DFT results

r²SCAN gives BiAgTi6 [Amm2] an Ag-site Vzz of 2.60 ×10²¹ V/m², a ηQ(Ag) of 0.39, a Bi-site Vzz of 8.93 ×10²¹ V/m², a ηQ(Bi) of 0.56, a Bi quadrupolar coupling constant CQ (absolute value) of 91.2 MHz and a highest nuclear quadrupole resonance frequency of bismuth of 14.8 MHz.
r2SCAN+U predicts that RuMnBa4O8 [Cmmm] has a Mn-site Vzz of 0.81 ×10²¹ V/m², a ηQ(Mn) of 0.01, a Mn quadrupolar coupling constant CQ (absolute value) of 6.46 MHz, a highest nuclear quadrupole resonance frequency of manganese of 1.94 MHz, a Ru-site Vzz of -1.11 ×10²¹ V/m² and a ηQ(Ru) of 0.08.